We ran DFT (r2SCAN) on LaScS3 [Pnma] (at 600 kelvin) and found that its 50% quantile of the κL-weighted phonon frequency distribution is 47 cm^-1 and its 90% quantile of the κL-weighted phonon frequency distribution is 225 cm^-1.